DFT results

We ran HSE on Mg₁₂S₂₂Se [P-3] and found that its ρ_calc is 2.66 g/cc and its energy relative to competing phases is 45 meV atom⁻¹.

When iron metagermanate [P2/m] is calculated with r2SCAN+U, the ρ_calc is 4.15 g/cc.

When ordered Cd₀.₂₅Mg₀.₂₅Zn₀.₅Te [I-4] is calculated with r²SCAN, the ρ_calc is 5.139 g/cc, the average nearest-neighbor distance is 2.695 Å, the cell parameter a is 6.336 Å, the lattice parameter c is 12.52 Å and the Mg-site bond length averaged over the 4 nearest neighbours is 2.794 Å.

We ran r²SCAN on thorium oxide [Fm-3m] and found that its ρ_calc is 9.98 g/cc, its energy relative to competing phases is -367 meV atom⁻¹ and its E_coh is 8.07 eV/atom. In experiments on ThO2 (Fm-3m), the density is 9.8 g/cm³ and the cohesive energy is 7.95 eV per atom (cubic, atomization enthalpy at 298 K, thermochemical cycle).

We ran r²SCAN on Co3Ru [P-6m2] and found that its ρ_calc is 9.97 g/cc, its energy relative to competing phases is 150 meV atom⁻¹, its E_coh is 4.97 eV/atom and its density of states at the Fermi level is 0.63 per eV per atom.

When H₃LiNi₂O₁₄P₄ [Cc] is calculated with r2SCAN+U, the ρ_calc is 3.04 g/cc and the energy relative to competing phases is -9 meV atom⁻¹.

When Th2Zn17-type Sm2Fe15Al2 [R-3m] is calculated with r²SCAN, the ρ_calc is 7.33 g/cc, the energy relative to competing phases is 82 meV atom⁻¹ and the density of states at the Fermi level is 0.68 per eV per atom.

We ran r2SCAN+rVV10 on amorphous Al50Hf50 oxynitride with 18% N (remark: a learned potential made the glass) and found that its density d is 6.87 g/cc.

We ran r²SCAN on Ga₂Mg₄Sr [Cmmm] and found that its ρ_calc is 3.24 g/cc, its energy relative to competing phases is 7 meV atom⁻¹, its E_coh is 2.32 eV/atom and its density of states at the Fermi level is 0.40 per eV per atom.

When a-Se₀.₆₁Sb₀.₃₉ is calculated with r2SCAN+rVV10 (remark: a learned potential made the glass), the density d is 5.22 g/cc.

When As₃Be₄Li [R3m] is calculated with r²SCAN, the ρ_calc is 3.80 g/cc, the energy relative to competing phases is 108 meV atom⁻¹ and the E_coh is 3.40 eV/atom.

We ran r²SCAN on Fe2GeSi [P4/mmm] and found that its ρ_calc is 8.08 g/cc, its energy relative to competing phases is 231 meV atom⁻¹, its E_coh is 4.42 eV/atom and its density of states at the Fermi level is 0.11 per eV per atom.

We ran r2SCAN+rVV10 on CrH₂O₄V [P2₁/c] and found that its ρ_calc is 4.47 g/cc, its energy relative to competing phases is 8 meV atom⁻¹ and its E_coh is 5.13 eV/atom.

We ran r²SCAN on Sr3CaO4 [Pm-3m] and found that its ρ_calc is 4.64 g/cc, its energy relative to competing phases is 37 meV atom⁻¹ and its E_coh is 5.35 eV/atom.

When Al₂Ir [Fm-3m] is calculated with rev-vdW-DF2, the ρ_calc is 8.08 g/cc, the energy relative to competing phases is 89 meV atom⁻¹ and the density of states at the Fermi level is 0.41 per eV per atom.

We ran r2SCAN+rVV10 on N₂TeZr₂ [I4/mmm] and found that its ρ_calc is 6.49 g/cc and its E_coh is 6.44 eV/atom.

We ran GGA-PBEsol on ordered Ti₀.₅Hf₀.₅Ir [P4/mmm] and found that its ρ_calc is 16.13 g/cc, its average nearest-neighbor distance is 2.695 Å, its cell parameter a is 2.987 Å, its lattice parameter c is 7.046 Å and its Ti-site bond length averaged over the 14 nearest neighbours is 2.864 Å.

When BiCdSb [P1] is calculated with r²SCAN, the ρ_calc is 7.86 g/cc, the energy relative to competing phases is 121 meV atom⁻¹, the E_coh is 1.92 eV/atom and the density of states at the Fermi level is 0.24 per eV per atom.

We ran HSEsol on Cd₃₁S₈Se₂₄Si [Cm] and found that its ρ_calc is 5.43 g/cc.

When CuMoS2 [P1] is calculated with r2SCAN+rVV10, the ρ_calc is 5.88 g/cc, the energy relative to competing phases is 158 meV atom⁻¹ and the E_coh is 4.66 eV/atom.

We ran r2SCAN+rVV10 on a-Si₀.₈₈La₀.₀₇Zr₀.₀₅O₁.₉₆ (remark: a learned potential made the glass) and found that its volumetric mass density is 2.667 g/cc, its Young's modulus (Y) is 65.995 GPa, its mean cation coordination number is 4.187, its average bond length is 1.732 Å and its ΔE_f is -3.040 eV/atom.

We ran r²SCAN on Au₃CaIn₂ [Pnma] (non-spin-polarized) and found that its ρ_calc is 10.18 g/cc, its E_coh is 3.33 eV/atom and its density of states at the Fermi level is 0.351 per eV per atom.

When ordered InSn₀.₅Ge₀.₅Bi [Pm] is calculated with GGA-PBEsol, the ρ_calc is 8.802 g/cc, the average nearest-neighbor distance is 3.141 Å, the average bond length from Sn to its 12 closest atoms is 3.313 Å and the average bond length from Ge to its 12 closest atoms is 3.313 Å.

When a-Sn₀.₄₄In₀.₂₁Ga₀.₁₈Al₀.₁₇O₁.₇₂ is calculated with r2SCAN+rVV10 (remark: a learned potential made the glass), the volumetric mass density is 5.921 g/cc, the Young's modulus (Y) is 131.436 GPa, the mean cation coordination number is 5.358, the average bond length is 2.023 Å and the ΔE_f is -2.020 eV/atom.